Computed values

SbAlO3 (R3m) / PBEsol / unit cell volume (hexagonal axes): 168.3 Å³ / number of atoms in the cell: 15